First-principles data

When AgNiY (Cmcm, No. 63) is calculated with GGA-PBEsol, the longitudinal speed of sound in a polycrystal is 4.327 km/s, the transverse speed of sound in a polycrystal is 2.051 km/s and the elastic Debye temperature is 261.4 K.
We ran GGA-PBEsol on HfZrGe2Sb2 (Imma) and found that its longitudinal speed of sound in a polycrystal is 4.926 km/s, its transverse speed of sound in a polycrystal is 2.992 km/s and its elastic Debye temperature is 360.3 K.
We ran PET-OMat-S (machine-learned potential) on IrCo3Ti4P4 (P-43m, No. 215) and found that its longitudinal speed of sound in a polycrystal is 6.738 km/s, its transverse speed of sound in a polycrystal is 3.694 km/s and its elastic Debye temperature is 506.2 K.